According to SevenNet-l3i5+D3(BJ) (machine-learned potential), trigonal CaI6Pb2 [P3m1] has a conventional cell volume (Z = 1) of 369.8 Å³.
At the r²SCAN level, α-rhombohedral elemental boron shows a unit cell volume (hexagonal axes) of 259.9 Å³ and a number of atoms in the cell of 36.
At the r²SCAN level, cubic CaSiSr [F-43m] shows a unit cell volume of 406.5 Å³ and a number of formula units Z of 4.
At the Buckingham (force field) level, brookite (titanium(IV) oxide) shows a unit cell volume (24 atoms) of 253.6 Å³ and a volume per atom of 10.57 Å³.
At the vdW-DF3-opt2 level, tetragonal BiOI [P4/nmm] shows a unit cell volume of 147.4 Å³ and a number of atoms in the cell of 6.
According to r2SCAN+rVV10, trigonal BaCa2P2 [P-3m1] has a unit cell volume of 152.7 Å³ and a number of atoms in the cell of 5.
According to PET-OMat-S (machine-learned potential), cubic GeRu [Pm-3m] has a unit cell volume (Z = 1) of 27.97 Å³.
According to r²SCAN, tetragonal AlNb4Sb2 [I4/mcm] has a unit cell volume of 550.2 Å³, a number of formula units Z of 4 and a volume per atom of 19.65 Å³.
At the r2SCAN+rVV10 level, tetragonal GeLi2O5V [P4/nmm] shows a volume of the conventional unit cell (Z = 2) of 188.6 Å³.
At the r²SCAN level, cubic IrLiScSn [F-43m] shows a volume of the conventional unit cell of 268.5 Å³, a number of atoms in the cell of 16 and a volume per atom of 16.78 Å³.
At the PBE+U level, rhombohedral Ag4Co3FeO8 [R-3m] shows a unit-cell volume (hexagonal axes, Z = 3) of 527.0 Å³.
According to HSE06+D3, trigonal cadmium hydroxide fluoride [P-3m1] has a unit cell volume (8 atoms) of 92.40 Å³ and a volume per atom of 11.55 Å³.
At the r2SCAN+D3(BJ) level, monoclinic Br2La2P [C2/m] shows a conventional cell volume of 315.0 Å³ and a number of formula units Z of 2.
According to r2SCAN+D3(BJ)-ATM, Ta5Si [R-3m] has a cell volume V (hexagonal axes, Z = 3) of 315.6 Å³.
At the GGA-PBEsol level, WMoO5 [Amm2] shows a cell volume (Z = 2) of 183.4 Å³.
At the GGA-PBEsol level, orthorhombic C2GeSi3 [Cmc2_1] shows a unit cell volume of 313.8 Å³ and a number of formula units Z of 4.